DFT results

With DFT-r2SCAN, we obtain for Sc₂PdZn (Fm3̄m) a shear modulus of 42.2 GPa, a Young's modulus of 111 GPa, a Poisson ratio of 0.32, a density of 5.98 g/cm³, a hydrostatic bulk modulus of 101 GPa and a universal anisotropy index of 0.35. With r2SCAN+rVV10, we obtain for Tl₂(SeO₃)₃ (P2₁/c) a layer thickness between outermost nuclei of 7.74 Å, a layer spacing in the crystal of 8.29 Å and a shortest contact between layers of 2.89 Å. With DFT-r2SCAN, we obtain for LaMgNiGe₂ (P4/nmm) an interband ε2 (0.5 eV) of 32, an interband ε2 (0.75 eV) of 24, an interband ε2 (1 eV) of 21, an interband ε2 (1.25 eV) of 20, an interband ε2 (1.5 eV) of 20 and an interband ε2 (2 eV) of 20. Calculations on Ag substituting for In in Ca₂Zn₂In (P4/mbm) (1 in 6) with DFT-PBEsol (remark: doubtful) yield a substitution energy of 0.6 eV. Calculations on NbSiSb (100) (P4/nmm) (NbSiSb termination above NbSiSb) with DFT-r2SCAN yield a tensile surface stress averaged over directions of 1.0 N/m. Calculations on Ba₃ThSe₇ (Imm2) with PBE0 yield a formation energy of -1.9 eV per atom. Calculations on TiW₂Si₆ (C222) with DFT-r2SCAN yield a permittivity at 633 nm (ε1) of 23 and a permittivity at 633 nm (ε2) of 21. Calculations on TiRhIr₂ (P4/mmm) with DFT-r2SCAN yield a theoretical band gap of 0.0 eV. With r2SCAN+rVV10, we obtain for AgVP₂S₆ (P2/c) a vibrational free energy (50 K) of 47 meV/atom, a vibrational free energy (100 K) of 43 meV/atom, a vibrational free energy (200 K) of 27 meV/atom, a vibrational free energy (298 K) of 2 meV/atom, a vibrational free energy (600 K) of -115 meV/atom and a vibrational free energy (1000 K) of -328 meV/atom. Calculations on Y2BiSbSe6 (Pm) with GLLB-SC yield an electron effective mass of 0.62 electron masses. In the lab, FeCl2 (R-3m) shows a formation enthalpy of -341.79 kJ/mol (298.15 K). With r2SCANh, we obtain for lawrencite (FeCl2) (R-3m) a formation energy of -1.3 eV per atom. With DFT-r2SCAN, we obtain for ScIrPtIn (I4̄m2) (remark: metallic, and in good metals electrons carry most of the heat) a bulk over shear modulus of 2.13, a longitudinal sound speed of 4.64 km/s, a transverse sound speed of 2.49 km/s, a mean sound speed of 2.78 km/s, a Debye temperature of 323 K and a minimum lattice thermal conductivity of 0.81 W/(m K). With DFT-r2SCAN, we obtain for ZnRuSbO₆ (P4₂nm) a formation energy of -1.4 eV per atom. With r2SCAN + SOC, we obtain for holes in SrAgSF (P4/nmm) a highest power factor over relaxation time (300 K) of 17 ×10¹⁰ W/(m K² s), a highest power factor over relaxation time (600 K) of 29 ×10¹⁰ W/(m K² s) and a highest power factor over relaxation time (900 K) of 37 ×10¹⁰ W/(m K² s). Calculations on electron carriers in Ba₂Ta₂O₇ (C2/m) with HSE06 + SOC yield a Seebeck coefficient at 900 K (doping 1e+18 per cm³) of -556 μV/K, a Seebeck coefficient at 900 K (doping 1e+19 per cm³) of -359 μV/K and a Seebeck coefficient at 900 K (doping 1e+20 per cm³) of -173 μV/K. With r2SCAN+U, we obtain for Pb₂V₃O₉ (P1) a distance to the next valence band of its spin of 0.02 eV.